Compound	Symmetry	Method	Result
tetragonal V3Si2	P4/mbm	PET-MAD-S 1.6 (machine-learned potential)	unit-cell volume (Z = 2) 130.3 Å³
tetragonal YNbCo	P4/mmm	DFT-r2SCAN	unit-cell volume 115.2 Å³; number of formula units Z 2; volume per atom 19.20 Å³